First-principles data

1. cubic Co2MnSn(111) surface (#225), top layer Co, then Sn and, on the other side, top layer Mn, then Co: DFT (r2SCAN) mean surface energy γ 2.15 J/m2, tensile surface stress averaged over both faces and all in-plane directions -0.7 N/m